DFT results

inverse spinel MgGa2O4 (Imma) by HSE06 with spin-orbit coupling → density-of-states mass of the n side's electrons 0.30 mₑ, calculated excess of its least direct gap over that gap 0.00 eV
wurtzite lithium bromide by HSE06 with spin-orbit coupling → density-of-states mass of the n side's electrons 0.43 mₑ, calculated excess of its least direct gap over that gap 0.00 eV